Calculated properties

HgSSn in P3m1, trigonal; r2SCAN + SOC (remark: The undoped crystal's own electrons and holes change the coefficient by 10 μV/K or more up to 10¹⁹ per cm³ at 600 K and up to 10¹⁹ at 900 K, and the second set's often at heavier doping and lower temperature too. Those values, of which some even have their sign reversed, hang on the gap, and on giving electrons and holes the same relaxation time. r2SCAN usually makes a gap too narrow. HSE06 gives these bands a gap of 0.62 eV); S$_a$ (undoped, 300 K) -762 μV K⁻¹; S$_a$ (undoped, 600 K) -437 μV K⁻¹; S$_a$ (undoped, 900 K) -329 μV K⁻¹; undoped c-axis Seebeck coefficient at 300 K 366 μV K⁻¹; undoped c-axis Seebeck coefficient at 600 K 198 μV K⁻¹; undoped c-axis Seebeck coefficient at 900 K 138 μV K⁻¹
La2SnN in Cccm; r2SCAN+rVV10 (remark: metallic, and in good metals electrons carry most of the heat); B/G 2.39; P-wave velocity V$_P$ 3.20 km s⁻¹; shear sound velocity 1.66 km s⁻¹; average acoustic velocity 1.85 km s⁻¹; θ$_D$ 181 K; minimum lattice thermal conductivity κ$_{min}$ 0.39 W/m·K
Br$_2$FHgTl in P2$_1$/m, monoclinic; r2SCAN+rVV10; m*$_e$ (∥ layers) 0.75 m₀; electron density-of-states effective mass 2.3 m₀; conduction-band effective DOS at 300 K 8.7e+19 per cm³; energy separation to the next conduction band 0.24 eV; hole effective mass 2.2 m₀; in-plane hole effective mass 1.8 m₀
Hf$_2$S in P6$_3$/mmc, hexagonal, +1.5% biaxial strain parallel to (0001), zero out-of-plane strain; MACE-MPA-0 (machine-learned potential); lowest zone-center optical phonon frequency (negative if imaginary) 63.62 1/cm
Si$_6$V$_2$W in C222, orthorhombic, +2% uniaxial deformation along [001]; MACE-MPA-0 (machine-learned potential); strain energy E$_s$ 6.283 meV atom⁻¹; uniaxial tensile stress (negative in compression) 7.667 GPa
SnSi(PO4)2 in C2/m; DFT (r2SCAN); minimum P–O interatomic distance 1.51 Å; minimum Si–O interatomic distance 1.72 Å; minimum Sn–O interatomic distance 2.54 Å
gamma-AlBaF$_5$; DFT (r2SCAN); static dielectric constant ε$_0$ 10.6
KHg(CN)2I in Cmcm; r2SCAN+rVV10; E_above_hull 368 meV atom⁻¹; cohesion energy 4.15 eV atom⁻¹; density 4.15 g/cm3; ΔE$_f$ with SOC -0.133 eV atom⁻¹
CuS$_7$SiY$_3$ in P6$_3$, hexagonal, P on the Si site; r2SCAN with HSE06 band edges (remark: further charges may be stable); charge-state transition level (+/-) referenced to the VBM 2.24 eV; charge-state transition level (+/-) under the CBM 0.51 eV; charge-state transition level (-/3-) referenced to the VBM 2.64 eV; charge-state transition level (-/3-) under the CBM 0.11 eV
CoAsS in P213; DFT (r2SCAN) (remark: signs depend on the cell's orientation); ionic contribution to the clamped EO tensor element r$_{41}$ 0.04 pm/V
ordered Ba$_{0.5}$Sr$_{0.5}$Te$_{0.5}$Se$_{0.5}$ in R3m, rhombohedral; DFT (r2SCAN) (remark: signs depend on the cell's orientation); second harmonic generation (SHG) coefficient d$_{33}$ 1.51 pm/V; second harmonic generation (SHG) coefficient d$_{22}$ 1.35 pm/V; second harmonic generation (SHG) coefficient d$_{31}$ -0.84 pm/V
Al$_2$CaPd$_4$Y in P-6m2, hexagonal, one calcium and one yttrium atom with their lattice sites swapped, charge: 0; DFT (r2SCAN); E$_f$ (close antisite pair) 0.05 eV